Computed values

With r2SCAN meta-GGA, we obtain for MnFe11Ir4 in Pm-3m a unit cell volume of 205.7 Å³, a number of atoms in the cell of 16 and a volume per atom of 12.86 Å³.
Calculations on Ga2Al3As5 in I-4m2 with PET-MAD-S 1.6+D3(BJ) (machine-learned potential) yield a unit cell volume of 450.8 Å³, a number of formula units Z of 2 and a volume per atom of 22.54 Å³.
Calculations on wurtzite BeO in P63mc with PET-OMat-S (machine-learned potential) yield a unit cell volume of 28.25 Å³, a number of atoms in the cell of 4 and a volume per atom of 7.064 Å³.
Calculations on hexagonal ZrTiGe in P$\bar{6}$2m with r2SCAN meta-GGA yield a volume of the conventional unit cell (Z = 3) of 168.1 Å³ and a volume per atom of 18.68 Å³.
Calculations on monoclinic strontium plumbate in C2/m with SevenNet-l3i5+D3(BJ) (machine-learned potential) yield a cell volume V of 334.9 Å³, a number of atoms in the cell of 20 and a volume per atom of 16.74 Å³.
With r2SCAN meta-GGA, we obtain for orthorhombic AlBiTe in Pnma a unit cell volume of 397.6 Å³ and a number of atoms in the cell of 12.
Calculations on cubic perovskite silver tantalate with DFT (PBEsol) yield a volume of the conventional unit cell of 61.70 Å³, a number of formula units Z of 1 and a volume per atom of 12.34 Å³.
Calculations on monoclinic TiNbVN$_{3}$ in C2 with PET-OMAD-S (machine-learned potential) yield a unit cell volume of 113.5 Å³, a number of atoms in the cell of 12 and a volume per atom of 9.459 Å³.
Calculations on TiNi7 in P-6m2 with HSE06 hybrid DFT (remark: doubtful) yield a volume of the unit cell (8 atoms) of 91.02 Å³.
With r2SCAN meta-GGA, we obtain for orthorhombic CaFeB$_{14}$ in Imma a unit cell volume of 510.7 Å³, a number of atoms in the cell of 64 and a volume per atom of 7.980 Å³.
With DFT (PBEsol), we obtain for orthorhombic TaW$_{3}$Nb in Fmm2 a unit-cell volume of 326.1 Å³, a number of atoms in the cell of 20 and a volume per atom of 16.30 Å³.
Calculations on cubic aluminum antimonide with PBE+D3 yield a volume of the conventional unit cell (8 atoms) of 237.9 Å³.
Calculations on tetragonal TaSiSb in P4/nmm with r2SCAN meta-GGA yield a volume of the conventional unit cell (Z = 2) of 109.2 Å³ and a volume per atom of 18.20 Å³.
With DFT (PBEsol), we obtain for alpha-cristobalite silica in P4$_{1}$2$_{1}$2 a cell volume of 179.3 Å³ and a number of atoms in the cell of 12.
Calculations on ferroelectric LiTaO3 in R3c with r2SCAN meta-GGA yield a conventional cell volume (hexagonal axes) of 315.3 Å³ and a number of formula units Z of 6.
With MS-PBEl, we obtain for monoclinic PtAgCu$_{3}$ in Cm a unit cell volume (10 atoms) of 134.0 Å³.